First-principles data

cubic Ga2La6NO (Fm-3m, No. 225) by r2SCAN+rVV10 (remark: metallic, and in good metals electrons carry most of the heat) -> ratio of bulk to shear moduli (K/G) 1.69, longitudinal sound velocity v_L 4.46 km s⁻¹, transverse sound velocity 2.57 km s⁻¹, average speed of sound 2.85 km s⁻¹, Debye temperature 289 K, minimum lattice thermal conductivity 0.62 W/(m K)
tetragonal Hf-Pd-In compound Hf3Pd12In (P4/mmm, No. 123) by r2SCAN meta-GGA (remark: metallic, and in good metals electrons carry most of the heat) -> ratio of bulk to shear moduli (K/G) 2.18, longitudinal sound velocity v_L 4.84 km s⁻¹, transverse sound velocity 2.58 km s⁻¹, average speed of sound 2.89 km s⁻¹, Debye temperature 342 K, minimum lattice thermal conductivity 0.88 W/(m K)